DFT results

Crystal	Space group	Theory	Result	expt.
hexagonal Ni	P6_3/mmc, hexagonal	r²SCAN	magnetization 0.81 T; P(EF) -78 %	Ni (Fm-3m): saturation magnetisation = 0.609 T (300 K)
trigonal GaInMnF6	P312, trigonal	r2SCAN+U	magnetization 0.39 T	-